First-principles data

rigid-ion Morse (force field) predicts that 2H-CuAlO2 [P63/mmc] has a volume of the conventional unit cell of 78.72 Å³ and a number of formula units Z of 2.
r2SCAN predicts that NiAs-type IrSn has a unit-cell volume (4 atoms) of 77.98 Å³.
r2SCAN predicts that rhombohedral As2 Ca1 Cu4 [No. 166] has a volume of the unit cell (hexagonal axes) of 332.9 Å³ and a number of formula units Z of 3.
r2SCANh gives tetragonal Ba2 H6 O1 Ru1 Sr1 [No. 127] a unit cell volume (Z = 2) of 306.5 Å³.
PET-OMat-S (machine-learned potential) predicts that tetragonal S1 Se1 Zn2 [No. 115] has a volume of the conventional unit cell of 87.49 Å³ and a number of formula units Z of 1.
r2SCAN predicts that rhombohedral Br2 Ca1 Zn1 [No. 166] (remark: doubtful: two programs disagree under PBEsol) has a volume of the unit cell (hexagonal axes) of 507.2 Å³, a number of formula units Z of 3 and a volume per atom of 42.27 Å³.
r2SCAN+D4+SOC gives tetragonal Cu2 Li1 P1 Se4 [No. 121] a unit-cell volume of 334.7 Å³ and a number of formula units Z of 2.
PET-OMat-S (machine-learned potential) predicts that hexagonal ordered Sn₀.₅Ge₀.₅ [No. 186] has a volume of the conventional unit cell of 120.3 Å³, a number of atoms in the cell of 4 and a volume per atom of 30.07 Å³.
HISS predicts that hexagonal Ag3 Cu1 Ti2 [No. 187] has a unit cell volume of 96.95 Å³ and a number of atoms in the cell of 6.
EAM (force field) gives trigonal Al3 Cu2 [No. 164] a unit-cell volume of 68.63 Å³ and a number of formula units Z of 1.
HSE06 gives Pb4SnSSe4 [I4/m] a volume of the conventional unit cell of 568.2 Å³, a number of formula units Z of 2 and a volume per atom of 28.41 Å³.
PBEsol gives trigonal Al1 B3 N2 P2 [No. 156] a unit-cell volume (Z = 1) of 79.52 Å³.